Compound	Space group	Method	Result
InAlN$_{2}$	R3m	PBEsol+D3	volume of the conventional unit cell (hexagonal axes, 12 atoms) 154.3 Å³; volume per atom 12.85 Å³
Ga$_{2}$HfTaN$_{5}$	Pmc2$_{1}$	DFT (r2SCAN)	volume of the conventional unit cell (Z = 4) 413.6 Å³
CuPt$_{4}$Ni$_{3}$	I4/mmm	BEEF-vdW	volume of the conventional unit cell (Z = 2) 220.4 Å³
Cd3Se2Te	I-4m2	r2SCAN+D4	volume of the conventional unit cell (Z = 2) 366.2 Å³